Ba4Ti11O26 in P1 by r2SCAN meta-GGA -> unit-cell volume (41 atoms) 534.2 Å³, volume per atom 13.03 Å³
C22H32CdN12O10 in P-1 by r2SCAN+rVV10 -> unit-cell volume (77 atoms) 678.4 Å³
MnPdN₂ in I4̄2d, tetragonal by PET-OMat-S (machine-learned potential) -> unit-cell volume (Z = 4) 181.1 Å³
CdZn₂O₃ in I4̄m2, tetragonal by AM05 -> unit-cell volume 158.5 Å³, number of atoms in the cell 12, volume per atom 13.21 Å³